r²SCAN predicts that Ba3SeTe2 (#71) has a unit-cell volume (Z = 2) of 498.8 Å³.
GGA-PBEsol predicts that ordered In0.75Ga0.25P (#215) has a cell volume V of 191.8 Å³, a number of atoms in the cell of 8 and a volume per atom of 23.98 Å³.
r²SCAN predicts that Ta2FeAl3 (Pbcm) has a unit-cell volume (24 atoms) of 356.2 Å³.
PBE+D3 predicts that 2H-cadmium diiodide has a volume of the unit cell of 108.3 Å³ and a number of formula units Z of 1.